Crystal	Symmetry	System	Method	Remark	Result
rhombohedral hafnium monophosphide	No. 160	-	r²SCAN	-	closest Hf–P contact distance 2.55 Å
monoclinic Sr6Sb3As	No. 14	-	r2SCAN+rVV10	-	electron band mass 0.23 m_0
MnFe8Pt2Pd	Amm2	+2.25% shear strain between [001] and [010]	HSE	not the ground state	spin polarization near the Fermi level -49.77 %; maximum site-projected spin moment 4.089 μB
Ga2Cr4O9	P-3c1	-	r2SCAN+U	-	valence-band separation Ev1 − Ev2 within the VBM spin channel 0.00 eV